Calculations on monoclinic BaSr₂Co₃O₆ in #5 with MACE-MPA-0 (machine-learned potential) yield a cell volume (Z = 2) of 386.8 Å³. With DFT-PBEsol, we obtain for cubic TiMo in #221 a cell volume (Z = 1) of 30.54 Å³. Calculations on Nb2Se in C2/m with DFT-r2SCAN yield a cell volume (24 atoms) of 450.6 Å³. With r²SCAN+rVV10, we obtain for YbMg2Sb2 in P-3m1 a cell volume (5 atoms) of 137.4 Å³.